DFT results

| Compound | Space group | Functional | Result |
|---|---|---|---|
| tetragonal RbAuC2 (rubidium gold carbide) | P4/mmm | DFT (PBEsol) | volume of the conventional unit cell (Z = 1) 102.9 Å³ |
| trigonal Mg-La-Pt-Al compound MgLaPt2Al2 | P-3m1 | DFT (PBEsol) | volume of the conventional unit cell 115.8 Å³; number of formula units Z 1 |
| C14H20O5 | P21 | r2SCAN+rVV10 | volume of the conventional unit cell (78 atoms) 617.8 Å³ |
| KHCl2 | R-3m | AM05 | volume of the conventional unit cell (hexagonal axes, 12 atoms) 382.4 Å³ |
| CaAl2Si2O8 | P-3 | DFT (LDA) | volume of the conventional unit cell 162.0 Å³; number of formula units Z 1; volume per atom 12.46 Å³ |
| tetragonal Cu-In-Sn compound CuInSn | P4/nmm | N12 | volume of the conventional unit cell (6 atoms) 127.8 Å³; volume per atom 21.30 Å³ |
| orthorhombic Ta3N5 (tantalum nitride) | Cmcm | DFT (PBEsol) | volume of the conventional unit cell (32 atoms) 405.7 Å³ |
| orthorhombic PbGe9 (lead germanide) | Imm2 | SCAN | volume of the conventional unit cell 490.2 Å³; number of formula units Z 2 |
| Na3Tl2InI6 | C2/m | r2SCAN+rVV10 | volume of the conventional unit cell 892.8 Å³; number of atoms in the cell 24; volume per atom 37.20 Å³ |
| Fe3MoO6 | R3 | r2SCAN+U | volume of the conventional unit cell (hexagonal axes, Z = 3) 318.6 Å³; volume per atom 10.62 Å³ |
| orthorhombic Sc2CuS (scandium copper sulfide) | Cmcm | DFT (PBEsol) | volume of the conventional unit cell (16 atoms) 276.3 Å³; volume per atom 17.27 Å³ |
| C14 Mo2Co3Si | - | PET-OMat-S (machine-learned potential) | volume of the conventional unit cell (Z = 2) 144.5 Å³ |